Computed values

orthorhombic Cu5Mn (Cmmm) by r²SCAN -> magnetization M 0.7 Bohr magnetons per atom
monoclinic Ba8Zn7RhC8O24F16 (Pm) by r²SCAN (remark: the magnetic order is undecided) -> magnetization M 0.0 Bohr magnetons per atom
ScNb2Mn3 (P4/mmm), at 4 GPa by GGA-PBEsol -> magnetization M 0.2 Bohr magnetons per atom
monoclinic SnCrRbS4 (Pm) by r2SCAN+rVV10 -> magnetization M 0.0 Bohr magnetons per atom
YbAu2 (I4/mmm) by r²SCAN -> magnetization M 0.0 Bohr magnetons per atom
rhombohedral In3ScS6 (R3) by r²SCAN -> magnetization M 0.0 Bohr magnetons per atom
ferroelectric LN by r²SCAN -> magnetization M 0.0 Bohr magnetons per atom
La2MnHfO6 (P21/c) by r2SCAN+U -> magnetization M 0.0 Bohr magnetons per atom